Task: estimate the r2SCAN + spin-orbit coupling result for free holes in NdZnAsO (space group P4/nmm, no. 129) (remark: The undoped crystal's own electrons and holes change the coefficient by 10 μV/K or more up to 10¹⁸ per cm³ at 900 K, and the second set's often at heavier doping and lower temperature too. Those values hang on the gap, and on giving electrons and holes the same relaxation time. r2SCAN usually makes a gap too narrow. In the DFT code and without spin-orbit coupling, HSE06 gives these bands a gap of 1.61 eV).
Answer: peak thermoelectric power factor per relaxation time at 300 K 12 ×10¹⁰ W/(m K² s), peak thermoelectric power factor per relaxation time at 600 K 35 ×10¹⁰ W/(m K² s) and peak thermoelectric power factor per relaxation time at 900 K 57 ×10¹⁰ W/(m K² s)